Computed values

| crystal | symmetry | case | theory | remark | result |
|---|---|---|---|---|---|
| VCaP2O7 | No. 14 | - | r²SCAN+U | - | nearest-neighbour P–O distance 1.51 Å; nearest-neighbour V–O distance 2.12 Å; nearest-neighbour Ca–O distance 2.29 Å |
| IrTbGe2 | No. 71 | - | r2SCAN | - | Drude plasma frequency 3.23 eV; √⟨v_F²⟩ 5.22 ×10⁵ m/s; ρλ 26.1 ×10⁻¹⁶ Ω m²; lowest free-carrier plasma energy 2.28 eV; largest intraband plasma frequency 4.54 eV; ρλ along the most favorable axis 13.4 ×10⁻¹⁶ Ω m² |
| Ru4SrGe6 | No. 121 | - | r2SCAN | - | ε_2^inter(3 eV) 21; ε_2^inter(5 eV) 11 |
| Zn2Cd3TeSe4 | No. 44 | - | r²SCAN+rVV10 shifted to the HSE06 gap | - | RI (long-wavelength limit) 2.57; optical dielectric constant 6.58; index of refraction at 589 nm 2.80; Δn (long-wavelength limit) 0.045; birefringence at 589 nm 0.159; energy at which direct absorption first reaches 1 per micrometre 1.73 eV |
| BiSb7S12 | No. 6 | - | HSE06+D3 | - | volume per atom 24.7 A^3/atom |
| CuZrTiSe4 | Imma | - | r2SCAN | - | number of 3d electrons per copper atom in filled states 9.7; centroid of the occupied Cu 3d PDOS (E_F = 0) -2.37 eV; number of 4d electrons per zirconium atom in filled states 2.7; number of 3d electrons per titanium atom in filled states 2.7; centroid of the occupied Ti 3d PDOS (E_F = 0) -2.49 eV; number of 4p electrons per selenium atom in filled states 4.7 |
| InRhNbLi | No. 216 | - | r2SCAN | - | nearest-neighbour Li–In distance 2.73 Å; nearest-neighbour Li–Nb distance 2.73 Å; nearest-neighbour Nb–Rh distance 2.73 Å |
| Sr3Ge2 | No. 127 | - | r2SCAN | - | bulk elastic modulus 33 GPa |
| Au2CeNaP2 | No. 164 | - | r2SCAN | - | real part of the relative permittivity at 633 nm 12; imaginary part of the dielectric constant at a wavelength of 633 nm 15 |
| Rb2LiNiCl6 | P-3m1 | - | r²SCAN+U+rVV10 | - | μ_Ni 1.35 μB; μ_Cl -0.05 μB |
| D022-Al3Mg | - | - | r2SCAN | - | hyperbolic bandwidth 0.00 eV; average imaginary part of the interband relative permittivity (800–2500 nm) 60 |
| MgSrBaP2 | No. 36 | T = 600 K | r²SCAN+rVV10 | - | cubic anharmonic force as a percentage of the harmonic force at classical thermal displacements 24; % of heat-carrying phonon scattering from 4ph processes 8; wave-like tunneling share of κ_L in percent 9 |
| MnPb3O8 | R-3m | - | r²SCAN+rVV10 | doubtful | directionally averaged hole effective mass (harmonic mean) 1.206 m_0 |
| zinc aluminum telluride | No. 111 | - | r²SCAN+rVV10 and r²SCAN | - | highest electromechanical coupling k² in the thickness-shear mode 0.2 %; highest e_31,f under substrate clamping 0.07 C/m2; maximum energy harvesting figure of merit 0.06 GPa |
| Zn3CoCa | No. 221 | pressurized to 15 GPa | PBEsol | - | lattice constant a 4.317 Å; ρ_calc 6.091 g/cm3; mean nearest-neighbor separation 2.337 Å; mean Ca-site bond distance (CN = 12) 3.053 Å |
| Au4Pd2La | No. 139 | constrained to the SrPd2Au4 lattice | HSE06 | - | DOS within ~0.2 eV of E_F 0.346 states/eV per atom |
| CoYP | No. 187 | - | r²SCAN + spin-orbit coupling | - | μ_orb of Co (spins ∥ a) 0.054 μB |
| Eu2SiO3Cl2 | No. 87 | - | r2SCAN | - | mean on-site force constant Φ_ii of Eu 97 N/m; mean on-site force constant Φ_ii of Si 732 N/m; mean on-site force constant Φ_ii of O 304 N/m; mean on-site force constant Φ_ii of Cl 52 N/m |
| Ba3SnO (100) deposited on Ru (10-10) | - | - | r²SCAN+rVV10 | - | work of separation (WoS) 2.36 J/m²; shortest interatomic distance across the interface 2.64 Å; Φ(film) − Φ(substrate) -1.92 eV |
| In2CdRbBr5 | No. 140 | - | r²SCAN+rVV10 | - | number of 4p electrons per rubidium atom in filled states 6.0; band center ε_4p − E_VBM of occupied Rb states -10.52 eV; number of 4d electrons per cadmium atom in filled states 10; band center ε_4d − E_VBM of occupied Cd states -8.73 eV; number of 5s electrons per indium atom in filled states 1.9; band center ε_5s − E_VBM of occupied In states -2.79 eV |
| manganese selenogallate | No. 82 | T = 600 K | r2SCAN | - | lattice thermal conductivity along the a axis 2.7 W/(m·K); lattice thermal conductivity κ_l in the b direction 2.7 W/(m·K); κ_ph ∥ c 3.7 W/(m·K) |
| inverse spinel magnesium ferrite | No. 74 | - | r²SCAN+U | - | n-type DOS effective mass 2.0 m_0; effective density of states in the conduction band at 300 K 6.8e+19 per cm³; energy distance to the next-lowest conduction band with the same spin orientation 0.34 eV; energy of the opposite-spin conduction band minimum above the CBM 0.62 eV; m_h* 1.6 m_0; valence band DOS mass 1.1 m_0 |
| Pt5B | No. 14 | - | r2SCAN | - | Drude plasma frequency 5.01 eV; √⟨v_F²⟩ 4.41 ×10⁵ m/s; ρλ 9.78 ×10⁻¹⁶ Ω m²; lowest free-carrier plasma energy 4.87 eV; largest intraband plasma frequency 5.19 eV; ρλ along the most favorable axis 9.20 ×10⁻¹⁶ Ω m² |
| AlHg2AgTe4 | No. 121 | (110) surface, a half-occupied layer of Hg termination above Te, from the bulk band edges | HSE06 | - | surface ionization energy 5.48 eV |